Y$_2$CdCl$_8$ (space group C2/m) by r2SCAN+rVV10 shifted to the HSE06 gap → direct absorption onset at α = 1 μm⁻¹ 5.24 eV, theoretical absorption onset relative to the band gap 0.20 eV, direct absorption onset at α = 10 μm⁻¹ 5.93 eV, direct absorption coefficient at 589 nm 0.00 per μm, limiting efficiency of a 0.5-micrometre-thick solar cell based on the direct absorption spectrum 0.0 %
C20H30Li2N2O12 (space group P-1) by r2SCAN+rVV10 shifted to the HSE06 gap → direct absorption onset at α = 1 μm⁻¹ 3.14 eV, theoretical absorption onset relative to the band gap 0.00 eV, direct absorption onset at α = 10 μm⁻¹ 3.15 eV, direct absorption coefficient at 589 nm 0.00 per μm, limiting efficiency of a 0.5-micrometre-thick solar cell based on the direct absorption spectrum 1.2 %
Li$_2$BeSiO$_4$ (space group C222$_1$) by r2SCAN shifted to the HSE06 gap → direct absorption onset at α = 1 μm⁻¹ 8.43 eV, theoretical absorption onset relative to the band gap 0.74 eV, direct absorption onset at α = 10 μm⁻¹ 8.86 eV, direct absorption coefficient at 589 nm 0.00 per μm, limiting efficiency of a 0.5-micrometre-thick solar cell based on the direct absorption spectrum 0.0 %
Tl$_2$TeOF$_4$ (space group Cmcm) by r2SCAN+rVV10 shifted to the HSE06 gap → direct absorption onset at α = 1 μm⁻¹ 4.60 eV, theoretical absorption onset relative to the band gap 0.09 eV, direct absorption onset at α = 10 μm⁻¹ 5.00 eV, direct absorption coefficient at 589 nm 0.00 per μm, limiting efficiency of a 0.5-micrometre-thick solar cell based on the direct absorption spectrum 0.0 %
Li$_2$VF$_5$·H$_2$O (space group P$\bar{1}$) by r2SCAN+U shifted to the HSE06 gap → direct absorption onset at α = 1 μm⁻¹ 3.81 eV, theoretical absorption onset relative to the band gap 0.12 eV, direct absorption onset at α = 10 μm⁻¹ 7.38 eV, direct absorption coefficient at 589 nm 0.00 per μm, limiting efficiency of a 0.5-micrometre-thick solar cell based on the direct absorption spectrum 0.2 %
SiPN3 (space group P21) by r2SCAN shifted to the HSE06 gap → direct absorption onset at α = 1 μm⁻¹ 5.89 eV, theoretical absorption onset relative to the band gap 0.11 eV, direct absorption onset at α = 10 μm⁻¹ 6.59 eV, direct absorption coefficient at 589 nm 0.00 per μm, limiting efficiency of a 0.5-micrometre-thick solar cell based on the direct absorption spectrum 0.0 %
Sr$_2$ZnO$_2$BrCl (space group I4mm) by r2SCAN shifted to the HSE06 gap → direct absorption onset at α = 1 μm⁻¹ 5.16 eV, theoretical absorption onset relative to the band gap 1.91 eV, direct absorption onset at α = 10 μm⁻¹ 5.83 eV, direct absorption coefficient at 589 nm 0.00 per μm, limiting efficiency of a 0.5-micrometre-thick solar cell based on the direct absorption spectrum 0.0 %
C$_{15}$H$_{13}$Br$_2$MnN$_3$ (space group P$\bar{1}$) by r2SCAN+rVV10 shifted to the HSE06 gap → direct absorption onset at α = 1 μm⁻¹ 3.22 eV, theoretical absorption onset relative to the band gap 0.16 eV, direct absorption onset at α = 10 μm⁻¹ 4.35 eV, direct absorption coefficient at 589 nm 0.00 per μm, limiting efficiency of a 0.5-micrometre-thick solar cell based on the direct absorption spectrum 1.2 %
KIn$_3$O$_2$F$_6$ (space group P$\bar{3}$m1) by r2SCAN shifted to the HSE06 gap → direct absorption onset at α = 1 μm⁻¹ 5.51 eV, theoretical absorption onset relative to the band gap 0.63 eV, direct absorption onset at α = 10 μm⁻¹ 6.45 eV, direct absorption coefficient at 589 nm 0.00 per μm, limiting efficiency of a 0.5-micrometre-thick solar cell based on the direct absorption spectrum 0.0 %
CsC$_4$O$_2$N$_2$H$_3$S (space group C2/m) by r2SCAN shifted to the HSE06 gap → direct absorption onset at α = 1 μm⁻¹ 4.17 eV, theoretical absorption onset relative to the band gap 0.04 eV, direct absorption onset at α = 10 μm⁻¹ 4.21 eV, direct absorption coefficient at 589 nm 0.00 per μm, limiting efficiency of a 0.5-micrometre-thick solar cell based on the direct absorption spectrum 0.0 %
RbPbScBr$_6$ (space group P$\bar{3}$1c) by r2SCAN shifted to the HSE06 gap+SOC → direct absorption onset at α = 1 μm⁻¹ 4.07 eV, theoretical absorption onset relative to the band gap 0.00 eV, direct absorption onset at α = 10 μm⁻¹ 4.07 eV, direct absorption coefficient at 589 nm 0.00 per μm, limiting efficiency of a 0.5-micrometre-thick solar cell based on the direct absorption spectrum 0.0 %
dolomite-type SrSn(BO$_3$)$_2$ by r2SCAN shifted to the HSE06 gap → direct absorption onset at α = 1 μm⁻¹ 6.30 eV, theoretical absorption onset relative to the band gap 0.54 eV, direct absorption onset at α = 10 μm⁻¹ 6.85 eV, direct absorption coefficient at 589 nm 0.00 per μm, limiting efficiency of a 0.5-micrometre-thick solar cell based on the direct absorption spectrum 0.0 %
Na$_4$CoTeO$_6$ (space group P2/c) by r2SCAN+U shifted to the HSE06 gap → direct absorption onset at α = 1 μm⁻¹ 4.15 eV, theoretical absorption onset relative to the band gap 0.78 eV, direct absorption onset at α = 10 μm⁻¹ 5.02 eV, direct absorption coefficient at 589 nm 0.00 per μm, limiting efficiency of a 0.5-micrometre-thick solar cell based on the direct absorption spectrum 0.2 %
huntite-type GdAl$_3$(BO$_3$)$_4$ by r2SCAN shifted to the HSE06 gap → direct absorption onset at α = 1 μm⁻¹ 7.36 eV, theoretical absorption onset relative to the band gap 0.15 eV, direct absorption onset at α = 10 μm⁻¹ 9.40 eV, direct absorption coefficient at 589 nm 0.00 per μm, limiting efficiency of a 0.5-micrometre-thick solar cell based on the direct absorption spectrum 0.0 %
CsNaPb$_2$Cl$_6$ (space group R3) by r2SCAN+rVV10 shifted to the HSE06 gap → direct absorption onset at α = 1 μm⁻¹ 3.90 eV, theoretical absorption onset relative to the band gap 0.07 eV, direct absorption onset at α = 10 μm⁻¹ 4.27 eV, direct absorption coefficient at 589 nm 0.00 per μm, limiting efficiency of a 0.5-micrometre-thick solar cell based on the direct absorption spectrum 0.1 %
NaInS2 (space group R-3m) by r2SCAN shifted to the HSE06 gap → direct absorption onset at α = 1 μm⁻¹ 3.44 eV, theoretical absorption onset relative to the band gap 0.64 eV, direct absorption onset at α = 10 μm⁻¹ 4.10 eV, direct absorption coefficient at 589 nm 0.00 per μm, limiting efficiency of a 0.5-micrometre-thick solar cell based on the direct absorption spectrum 1.6 %
CsPaOBr$_4$ (space group C2/m) by r2SCAN shifted to the HSE06 gap+SOC → direct absorption onset at α = 1 μm⁻¹ 3.73 eV, theoretical absorption onset relative to the band gap 0.27 eV, direct absorption onset at α = 10 μm⁻¹ 4.22 eV, direct absorption coefficient at 589 nm 0.00 per μm, limiting efficiency of a 0.5-micrometre-thick solar cell based on the direct absorption spectrum 0.4 %
BaCrCl$_4$ (space group C2/m) by r2SCAN+U+rVV10 shifted to the HSE06 gap → direct absorption onset at α = 1 μm⁻¹ 4.52 eV, theoretical absorption onset relative to the band gap 0.18 eV, direct absorption onset at α = 10 μm⁻¹ 6.03 eV, direct absorption coefficient at 589 nm 0.00 per μm, limiting efficiency of a 0.5-micrometre-thick solar cell based on the direct absorption spectrum 0.0 %
LiY$_2$NbO$_6$ (space group P2$_1$/c) by r2SCAN shifted to the HSE06 gap → direct absorption onset at α = 1 μm⁻¹ 5.40 eV, theoretical absorption onset relative to the band gap 0.25 eV, direct absorption onset at α = 10 μm⁻¹ 5.52 eV, direct absorption coefficient at 589 nm 0.00 per μm, limiting efficiency of a 0.5-micrometre-thick solar cell based on the direct absorption spectrum 0.0 %
BaCoNb2O8 (space group P-1) by r2SCAN+U shifted to the HSE06 gap → direct absorption onset at α = 1 μm⁻¹ 3.08 eV, theoretical absorption onset relative to the band gap 0.06 eV, direct absorption onset at α = 10 μm⁻¹ 3.17 eV, direct absorption coefficient at 589 nm 0.00 per μm, limiting efficiency of a 0.5-micrometre-thick solar cell based on the direct absorption spectrum 3.8 %
(NH$_4$)$_2$Co(H$_2$P$_2$O$_7$)$_2$·2H$_2$O (space group P$\bar{1}$) by r2SCAN+U+rVV10 shifted to the HSE06 gap → direct absorption onset at α = 1 μm⁻¹ 6.36 eV, theoretical absorption onset relative to the band gap 1.23 eV, direct absorption onset at α = 10 μm⁻¹ 8.44 eV, direct absorption coefficient at 589 nm 0.00 per μm, limiting efficiency of a 0.5-micrometre-thick solar cell based on the direct absorption spectrum 0.0 %
Cs3AsO4 (space group Pnma) by r2SCAN shifted to the HSE06 gap → direct absorption onset at α = 1 μm⁻¹ 5.96 eV, theoretical absorption onset relative to the band gap 0.80 eV, direct absorption onset at α = 10 μm⁻¹ 6.41 eV, direct absorption coefficient at 589 nm 0.00 per μm, limiting efficiency of a 0.5-micrometre-thick solar cell based on the direct absorption spectrum 0.0 %
Rb4AuI2Cl (space group P2/m) by r2SCAN+rVV10 shifted to the HSE06 gap → direct absorption onset at α = 1 μm⁻¹ 3.96 eV, theoretical absorption onset relative to the band gap 0.01 eV, direct absorption onset at α = 10 μm⁻¹ 4.15 eV, direct absorption coefficient at 589 nm 0.00 per μm, limiting efficiency of a 0.5-micrometre-thick solar cell based on the direct absorption spectrum 0.0 %
Na$_2$Pb(CO$_3$)$_2$ (space group R$\bar{3}$) by r2SCAN shifted to the HSE06 gap → direct absorption onset at α = 1 μm⁻¹ 4.91 eV, theoretical absorption onset relative to the band gap 0.18 eV, direct absorption onset at α = 10 μm⁻¹ 5.06 eV, direct absorption coefficient at 589 nm 0.00 per μm, limiting efficiency of a 0.5-micrometre-thick solar cell based on the direct absorption spectrum 0.0 %